{"formula": "CoIn₃Ni₄", "sg": "P4/mmm", "xc": "DFT (PBEsol)", "cell volume V [Å³]": 110.2, "number of formula units Z": 1}
{"formula": "LiNbO3-type MgTiO3", "sg": "R3c", "xc": "rigid-ion Morse (force field)", "cell volume V (hexagonal axes, 30 atoms) [Å³]": 308.6, "volume per atom [Å³]": 10.29}
{"formula": "CoMnCr₂Se₆", "sg": "R3", "xc": "r2SCAN meta-GGA", "cell volume V (hexagonal axes, Z = 3) [Å³]": 581.7}
{"formula": "CsNiCl₃", "sg": "P6₃/mmc", "xc": "DFT (PBEsol)", "cell volume V (Z = 2) [Å³]": 254.5}
{"formula": "Sc₃Pd₂Mg", "sg": "P4/mmm", "xc": "vdW-DF3-opt1", "cell volume V (Z = 1) [Å³]": 113.8}
{"formula": "RbLa(CO3)2", "sg": "C2/c", "xc": "r2SCAN meta-GGA", "cell volume V (Z = 4) [Å³]": 600.0}
{"formula": "BaZr₄N₆", "sg": "P2/c", "xc": "revTPSS", "cell volume V (Z = 2) [Å³]": 341.7}
{"formula": "K3SbTe4", "sg": "I-43m", "xc": "SCAN+rVV10", "cell volume V (16 atoms) [Å³]": 602.0}